DFT-r2SCAN predicts that the (02-21) surface of Sr9Ca17CdO27 in R3m (remark: may be polar) has a surface energy per unit area of 1.6 J/m^2.
r²SCAN+D3(BJ)-ATM gives the (11-20) surface of Ca2LaBiO6 in R-3 (12.0 Å film) a surface energy per unit area of 1.1 J/m^2.
DFT-r2SCAN gives the (001) surface of tetragonal La₃Nb₂N₆ in #139 (terminated by N over La) a surface energy per unit area of 1.1 J/m^2.
DFT-r2SCAN gives the (111) surface of cubic Cs₂TaVN₄ in #216 (remark: may be polar) a surface energy per unit area of 1.2 J/m^2.
DFT-r2SCAN predicts that the (100) surface of tetragonal Zr₅MnSb₂ in #140 has a surface energy per unit area of 1.4 J/m^2.
DFT-r2SCAN predicts that the (001) surface of orthorhombic SrAg in #62 (terminated by a half layer of SrAg over SrAg, SrAg, SrAg and SrAg) has a surface energy per unit area of 0.5 J/m^2.
HISS predicts that the (010) surface of Sr3In4Al2 in C2/m (4.9 Å film) (remark: doubtful: it includes the strain energy of another functional's geometry) has a surface energy per unit area of 0.7 J/m^2.
DFT-PBEsol gives the (213) surface of tetragonal Pd₂CuGa in #139 a surface energy per unit area of 1.7 J/m^2.
r²SCAN+rVV10 gives the (20-21) surface of LuAl3Te6 in P-31c a surface energy per unit area of 0.4 J/m^2.
DFT-r2SCAN predicts that the (01-12) surface of Ra3Lu4O9 in R-3m has a surface energy per unit area of 0.9 J/m^2.
DFT-r2SCAN predicts that the (311) surface of cubic Cs₁₆Ag₇Bi₈RhCl₄₈ in #225 has a surface energy per unit area of 0.2 J/m^2.
MS0 gives the (100) surface of AuAg2 in Immm (5.7 Å film) (remark: doubtful: it includes the strain energy of another functional's geometry) a surface energy per unit area of 1.1 J/m^2.
DFT-r2SCAN predicts that the (001) surface of orthorhombic ScRhSi in #62 (terminated by Sc over Si) has a surface energy per unit area of 2.0 J/m^2.
DFT-r2SCAN gives the (170) surface of YNiIn2 in Cmcm (no spin) a surface energy per unit area of 1.1 J/m^2.
DFT-r2SCAN predicts that the (100) surface of tetragonal La₁₀S₁₉ in #86 (terminated by S over La₂S₂) has a surface energy per unit area of 0.8 J/m^2.
DFT-r2SCAN predicts that the (110) surface of Cs2TcBr6 in Fm-3m (11.1 Å film) has a surface energy per unit area of 0.1 J/m^2.
DFT-PBEsol gives the (100) surface of tetragonal Cs₂NbCl₄I₂ in #139 (11.6 Å thin film) a surface energy per unit area of 0.1 J/m^2.
HISS predicts that the (110) surface of orthorhombic Zr₃PtN in #63 (12.8 Å thin film) (remark: doubtful: it includes the strain energy of another functional's geometry) has a surface energy per unit area of 2.2 J/m^2.
DFT-r2SCAN predicts that the (101̄4) surface of rhombohedral HfTaC₂ in #166 has a surface energy per unit area of 1.8 J/m^2.
DFT-r2SCAN gives the (011) surface of monoclinic Tb₄Ga₂O₉ in #14 a surface energy per unit area of 1.2 J/m^2.
DFT-r2SCAN predicts that the (110) surface of cubic W₃Ni₂N in #213 (without spin polarization) has a surface energy per unit area of 3.0 J/m^2.
DFT-r2SCAN predicts that the (12-32) surface of Zr7NbMo in R3 has a surface energy per unit area of 1.8 J/m^2.
DFT-r2SCAN predicts that the (001) surface of SrNb2O6 in C2/c has a surface energy per unit area of 0.5 J/m^2.
DFT-r2SCAN predicts that the (101̄) surface of monoclinic ScHf₂Ta₃C₆ in #12 has a surface energy per unit area of 1.7 J/m^2.